Computed values

compound, space group, functional, result
Y2Rh6P, Fm-3m, r2SCAN, interband contribution to ε_2 at 3 eV 13; interband contribution to ε_2 at 5 eV 10
tetragonal Al₅Pd, I4/mcm, r2SCAN, interband contribution to ε_2 at 0.5 eV 75; interband contribution to ε_2 at 0.75 eV 68; interband contribution to ε_2 at 1 eV 51; interband contribution to ε_2 at 1.25 eV 42; interband contribution to ε_2 at 1.5 eV 37; interband contribution to ε_2 at 2 eV 34